Crystal & Space group & Case & Theory & Eu Mössbauer shift δ (w.r.t. EuF$_3$) [mm/s] & eQV_zz(Eu) [mm/s] & EFG tensor eigenvalue V$_{zz}$ for Eu [×10²¹ V/m²] & EFG asymmetry parameter η at the Eu site \\
\hline
EuMgPb2 & P4/mmm & 151Eu Mössbauer spectrum & r²SCAN & -9.1 & -2.29 & -1.82 & 0.00 \\